At the DFT (r2SCAN) level, the Rb-Mg-Bi compound RbMgBi (P4/nmm) shows a unit cell volume (6 atoms) of 216.0 Å³.

At the DFT (PBEsol) level, V3MoSi2 (vanadium molybdenum silicide) (Fmm2) shows a conventional cell volume of 318.7 Å³, a number of formula units Z of 4 and a volume per atom of 13.28 Å³.